Simulation summary

- delafossite YCuO2 in R-3m, holes: HSE06+SOC absolute Seebeck coefficient S(T = 900 K) at doping level N = 1e+18 cm⁻³ 866 μV K⁻¹, absolute Seebeck coefficient S(T = 900 K) at doping level N = 1e+19 cm⁻³ 668 μV K⁻¹, absolute Seebeck coefficient S(T = 900 K) at doping level N = 1e+20 cm⁻³ 470 μV K⁻¹, absolute Seebeck coefficient S(T = 900 K) at doping level N = 1e+21 cm⁻³ 272 μV K⁻¹
- RhP3 in Im-3: r2SCAN CIELAB lightness L* 72, CIE a* 0.00, b* coordinate in CIELAB colour space -4, CIELAB chroma C* 4
- Ir<sub>2</sub>PtZn<sub>6</sub> in P6/mmm: r2SCAN CIELAB lightness L* 78, CIE a* -1, b* coordinate in CIELAB colour space 7, CIELAB chroma C* 7
- K<sub>2</sub>(HCO<sub>3</sub>)F·H<sub>2</sub>O in P2<sub>1</sub>/m: r2SCAN shifted to the HSE06 gap refractive index for 589 nm light polarised parallel to the b-axis 1.40, index of refraction at 589 nm for light polarized 45° from the c-axis 1.47, refractive index at 589 nm in a direction 29° from the a axis 1.52
- CuIn<sub>5</sub>Se<sub>4</sub>S<sub>4</sub> in P-42m: r2SCAN+rVV10 and r2SCAN Fröhlich coupling constant α for electrons 0.465, polaronic binding energy of a conduction electron 10 meV, polaron mass for electrons 0.15 m₀, valence-band Fröhlich constant 1.60, E<sub>bind</sub> of the hole polaron 36 meV, average LO phonon energy 22 meV
- MgZnSi<sub>2</sub>P<sub>4</sub> in I-4: BSE on r2SCAN X-ray linear dichroism (XLD) at the phosphorus K edge 0.08 Mb, BSE core-exciton binding energy of the first P K-edge peak -0.5 eV
- SrAs<sub>2</sub>O<sub>6</sub> in P-31m, ion: Mn2+, site: Sr: r2SCAN+U, scaled to measurement r2SCAN+U-derived photon energy of Mn(II) emission 2.63 eV
- AlSeCl7 in P1: r2SCAN+rVV10 electron effective mass m<sub>n</sub>* (density of states) 12 m₀, effective density of states in the conduction band at 300 K 1.1e+21 per cm³, splitting between the lowest and second-lowest conduction bands 0.02 eV, effective mass (holes) 33 m₀, m<sub>h</sub>* (DOS) 20 m₀, VB effective density of states at 300 K 2.3e+21 per cm³
- Ca<sub>6</sub>Ag<sub>16</sub>N(100) in Im-3m, terminated by a half layer of Ag over Ca<sub>2</sub>Ag<sub>4</sub>: r2SCAN workfunction 3.50 eV
- BaNiCl<sub>6</sub> in R-3m: r2SCANh mean atomic volume 24.4 Å³/atom
- LaRhGa in Amm2: r2SCAN-L (remark: doubtful: it includes the strain energy of another functional's geometry) heat of formation -0.80 eV/atom
- BaRhSbO<sub>6</sub> in P312: r2SCAN compression modulus 94 GPa
- Pb<sub>2</sub>GaNbO<sub>6</sub> in P4/mmm: r2SCAN (remark: doubtful) average electron effective mass 0.45 m₀
- Li<sub>2</sub>HfBr<sub>2</sub>I<sub>4</sub> in C2/m: HSE06 (remark: without LO-TO splitting) highest phonon wavenumber at q = 0 (without LO–TO splitting) 297 cm^-1
- K<sub>2</sub>Hf(PO<sub>4</sub>)<sub>2</sub> in P-3: r2SCAN cohesive energy E<sub>c</sub> including the spin-orbit interaction 5.70 eV/atom
- Mg2PtGa8 in P4/mmm: r2SCAN D(E<sub>F</sub>) with spin-orbit interaction 0.34 per eV per atom